Calculated properties

compound; symmetry; method; result
hexagonal BaZrSe3; -; r2SCAN+rVV10; "unit cell volume 283.7 Å³; number of atoms in the cell 10"
SrNb2O6; P21/c; DFT-r2SCAN; unit cell volume (Z = 4) 477.4 Å³
Hf4Zn; Fmmm, orthorhombic; DFT-r2SCAN; "unit cell volume (20 atoms) 413.0 Å³; volume per atom 20.65 Å³"
Tb8CrTe13Cl; Cmc2_1, orthorhombic; r2SCAN+rVV10; "unit cell volume 2611 Å³; number of atoms in the cell 92"
ordered Sr0.5Ca0.5S; P4/mmm, tetragonal; r2SCAN+D3(BJ); unit cell volume (4 atoms) 100.4 Å³
Nb2Se3; P2_1/m, monoclinic; GFN1-xTB (tight binding); "unit cell volume 181.7 Å³; number of formula units Z 2"
CaZr5C3; P1, triclinic; DFT-r2SCAN; unit cell volume (Z = 6) 986.6 Å³
HoFe2SiC; Cmcm, orthorhombic; DFT-r2SCAN; "unit cell volume 267.6 Å³; number of atoms in the cell 20"
Sr2PtH2; P-3m1; DFT-r2SCAN; unit cell volume (Z = 1) 107.8 Å³
ScNi2; Fd-3m, cubic; AM05; "unit cell volume 316.4 Å³; number of atoms in the cell 24; volume per atom 13.18 Å³"
MnV5N3; Cm, monoclinic; DFT-r2SCAN; unit cell volume (Z = 2) 186.8 Å³
Mg3LiAg2; P4/mmm, tetragonal; DFT-PBEsol; "unit cell volume 108.9 Å³; number of formula units Z 1"
rocksalt CaTe; Fm-3m, cubic; PET-OMat-S (machine-learned potential); unit cell volume (Z = 4) 262.1 Å³
RbCuZrSe3; Cmcm, orthorhombic; vdW-DF2; unit cell volume (24 atoms) 664.8 Å³
AlSbO3S; P-1, triclinic; r2SCAN+rVV10; unit cell volume (Z = 8) 729.6 Å³
LiAcBe2H8; P-3, trigonal; DFT-r2SCAN; unit cell volume (12 atoms) 125.4 Å³